DFT results

MACE-MPA-0 (machine-learned potential) gives MoWB8 [P-1] a unit cell volume of 86.47 Å³ and a number of atoms in the cell of 10.
r2SCAN gives monoclinic Pb<sub>4</sub>B<sub>2</sub>O<sub>10</sub>S [P2<sub>1</sub>/c] a unit cell volume of 1002 Å³, a number of atoms in the cell of 68 and a volume per atom of 14.74 Å³.
PBE predicts that tetragonal Ir<sub>2</sub>BaGe<sub>2</sub> [I4/mmm] has a unit cell volume (10 atoms) of 215.4 Å³.
r2SCAN gives cubic Be<sub>2</sub>Y [Fd-3m] a unit cell volume of 365.3 Å³ and a number of formula units Z of 8.
MACE-MPA-0 (machine-learned potential) gives Ti4Ga5Sn [P4/m] a unit cell volume (10 atoms) of 165.1 Å³.
r²SCAN+D3(BJ) gives monoclinic SnH<sub>3</sub>BCl<sub>5</sub>NSi [P2<sub>1</sub>/m] a unit cell volume (Z = 2) of 509.6 Å³.
PBE gives Ni2MnHg [Fm-3m] a unit cell volume (Z = 4) of 223.6 Å³ and a volume per atom of 13.97 Å³.
r2SCAN gives rhombohedral Nb<sub>3</sub>SiP<sub>6</sub>O<sub>24</sub> [R3] a unit cell volume (hexagonal axes, Z = 3) of 1376 Å³.
PBEsol predicts that KNaMgSiS4 [I222] has a unit cell volume of 341.7 Å³ and a number of atoms in the cell of 16.
PET-OMat-S (machine-learned potential) gives tetragonal LiCo<sub>2</sub>Ge [P4/mmm] a unit cell volume of 45.45 Å³ and a number of atoms in the cell of 4.
PET-MAD-S 1.6 (machine-learned potential) predicts that monoclinic Al<sub>2</sub>Cu<sub>3</sub>Zn<sub>3</sub>Ca<sub>4</sub> [Pm] has a unit cell volume (Z = 1) of 227.1 Å³.
PBE predicts that orthorhombic VYTbC<sub>2</sub> [Pnma] has a unit cell volume (Z = 4) of 334.0 Å³ and a volume per atom of 16.70 Å³.
optPBE-vdW predicts that rhombohedral NbO<sub>2</sub> [R3m] has a unit cell volume (hexagonal axes) of 115.1 Å³ and a number of atoms in the cell of 9.
r2SCAN predicts that trigonal Re<sub>5</sub>WNb<sub>2</sub>N<sub>12</sub> [P321] has a unit cell volume of 226.6 Å³ and a number of atoms in the cell of 20.
r2SCAN gives BaGaGe [P-6m2] a unit cell volume (Z = 1) of 83.24 Å³.
r2SCAN gives V4Ru5Zn [R-3m] a unit cell volume (hexagonal axes) of 398.7 Å³, a number of atoms in the cell of 30 and a volume per atom of 13.29 Å³.
PBEsol predicts that hexagonal LiCaAs [P-6m2] has a unit cell volume of 62.80 Å³ and a number of formula units Z of 1.
PET-MAD-S 1.6 (machine-learned potential) predicts that Mg4Cl5F3 [P-43m] has a unit cell volume (12 atoms) of 203.9 Å³ and a volume per atom of 16.99 Å³.
PBE gives Ti2PtAg [P4/mmm] a unit cell volume of 65.47 Å³ and a number of formula units Z of 1.
r2SCAN predicts that orthorhombic AlAu<sub>2</sub>Hf<sub>2</sub> [Cmmm] has a unit cell volume of 186.0 Å³ and a number of atoms in the cell of 10.
r2SCAN gives ZnRhSnS4 [Imma] a unit cell volume of 548.2 Å³ and a number of atoms in the cell of 28.
PBEsol gives fcc Al a unit cell volume (4 atoms) of 64.62 Å³.
r²SCAN+rVV10 gives triclinic C<sub>26</sub>H<sub>38</sub>N<sub>6</sub>S<sub>2</sub> [P-1] a unit cell volume of 624.2 Å³ and a number of atoms in the cell of 72.
HSE06 gives monoclinic NiBiNaTeO<sub>6</sub> [Pc] a unit cell volume of 238.0 Å³, a number of formula units Z of 2 and a volume per atom of 11.90 Å³.